Simulation summary

Crystal & Space group & Theory & Unit cell volume [Å³] & Number of formula units Z \\
\hline
AgLaY & Cmcm & PBEsol & 322.4 & 4 \\